Ra2Ca2Bi2S [I4/mmm]
functional: r2SCAN+rVV10
energy above the ground-state hull: 0.0 meV/atom
atomization energy per atom: 3.79 eV atom⁻¹
volumetric mass density: 6.22 g cm⁻³
spin-orbit-corrected formation energy per atom: -1.494 eV atom⁻¹

monoclinic HfO2, (Sr_Hf + S_O) complex
functional: HSE06
E_bind (E_F = E_v + E_g/2, energy cost of separating the pair): 0.51 eV
E_bind (n-type limit, E_F = E_c, energy cost of separating the pair): 0.39 eV